At the DFT-r2SCAN level, TaNbRhCu (No. 47) shows a 3d-projected electron count per Cu site in the occupied bands of 9.6 and a centre of gravity of the occupied Cu 3d states with respect to the Fermi energy of -3.45 eV.
At the DFT-r2SCAN level, BaRhF6 (R-3m) shows a saturation magnetisation μ_0M_s of 0.10 T.
At the r2SCAN with spin–orbit coupling level, Sr6N3HI2 (P-3m1) shows a spin splitting of the valence band of 0.00 meV, a linear-in-k valence-band spin-splitting parameter of 0.00 eV Å, a spin splitting of the conduction band of 0.00 meV and a conduction-band spin-splitting coefficient α of 0.00 eV Å.
According to r2SCAN+rVV10, GeIrS$_3$ (No. 11) has a reflectance at 450 nm of 35 %, a reflectance at 550 nm of 41 %, a reflectance at 633 nm of 39 % and a reflectance at 650 nm of 38 %.
According to DFT-r2SCAN, monoclinic RbTaO$_3$ has a Ta–O nearest-neighbor distance of 1.81 Å and a Rb–O nearest-neighbor distance of 2.68 Å.
According to DFT-HSE06, K$_2$CaNiF$_6$ (No. 225) has a calculated energy gap of 6.7 eV.
At the DFT-r2SCAN level, TiSnSe (No. 129) shows a principal component of the electric field gradient at the titanium site of -5.06 ×10²¹ V/m², an EFG asymmetry parameter η at the Ti site of 0.00, a Ti quadrupolar coupling magnitude of 30.2 MHz, a highest-frequency Ti NQR line of 6.48 MHz, a principal component of the electric field gradient at the tin site of -12.8 ×10²¹ V/m² and an EFG asymmetry parameter η at the Sn site of 0.00.
At the r2SCAN+rVV10 level, KInTe$_2$ (No. 140) (at 300 K) shows a phonon frequency below which 50% of the heat is carried for a grain size of 100 nm of 41 cm^-1 and a phonon frequency below which 90% of the heat is carried for a grain size of 100 nm of 113 cm^-1.
According to DFT-r2SCAN, Sc$_4$SbAs$_2$Se (No. 10) has an unscreened Drude plasma frequency ħω_p of 3.57 eV, a lowest of the three principal unscreened plasma energies of 3.45 eV, a lowest plasmon frequency of 17.22 eV, a solar absorptance at zero transmittance of 61 %, a visible light transmittance of a 10 nm film of 38 % and a width of the energy range where the principal components of Re ε differ in sign of 0.00 eV.
According to DFT-r2SCAN, La$_2$Pd$_2$Ge (No. 71) has a small-sphere absorption in water over the 400–700 nm range of 16 μm²/μm³ and a small-sphere absorption in water over the 700–1350 nm range of 4.9 μm²/μm³.
At the r2SCAN+U level, MnFeV$_2$O$_8$ (No. 1) shows a crystal density of 4.71 g/cm3.
According to r2SCAN+rVV10 with HSE06 band edges, BAs(111)B on top of BeS(111)A, lattice match 4 (remark: not checked against measurements) has a valence band offset E$_v$(BAs) − E$_v$(BeS) of 2.02 eV.